DFT results

Q: What does r2SCAN+rVV10 give for Cs2Sn2S5 (No. 15)?
A: The E_f is -0.94 eV/atom.

Task: estimate the DFT-r2SCAN result for LaMg2Si2 (No. 139).
Answer: E_f -0.50 eV/atom

Q: What does rSCAN give for K2CdCl4 (No. 139) (remark: doubtful: it includes the strain energy of another functional's geometry)?
A: The E_f is -1.84 eV/atom.

Q: What does r2SCAN+rVV10 give for Pb2SiSe4 (No. 62)?
A: The E_f is -0.55 eV/atom.

Task: estimate the DFT-r2SCAN result for LaIr2B2 (I4/mmm).
Answer: E_f -0.76 eV/atom

Task: estimate the DFT-r2SCAN result for Pd5InSe (P4/mmm).
Answer: E_f -0.41 eV/atom

Q: What does DFT-r2SCAN give for NbSe4 (Pccm)?
A: The E_f is -0.59 eV/atom.

Task: estimate the DFT-r2SCAN result for Na2MnAs (P4/nmm).
Answer: E_f -0.47 eV/atom

Q: What does DFT-r2SCAN give for Ti7W (No. 2)?
A: The E_f is 0.06 eV/atom.

Q: What does vdW-DF3-opt2 give for Hg2HfI6 (No. 1)?
A: The E_f is -0.54 eV/atom.

Task: estimate the DFT-r2SCAN result for NaAcVO4 (No. 129).
Answer: E_f -2.92 eV/atom

Q: What does DFT-r2SCAN give for FeRu3 (P63/mmc)?
A: The E_f is 0.10 eV/atom.

Q: What does DFT-PBEsol give for Y2NbRu3 (Cmmm)?
A: The E_f is -0.29 eV/atom.

Q: What does r2SCAN+rVV10 give for AgPdF6 (No. 2)?
A: The E_f is -1.43 eV/atom.

Task: estimate the DFT-HSE06 result for CsLiTe (P63/mmc).
Answer: E_f -1.16 eV/atom

Task: estimate the HSE06+D3 result for SbF3 (No. 62).
Answer: E_f -2.35 eV/atom
In the lab, SbF3 (Ama2) shows a formation enthalpy of -909 kJ/mol (298 K).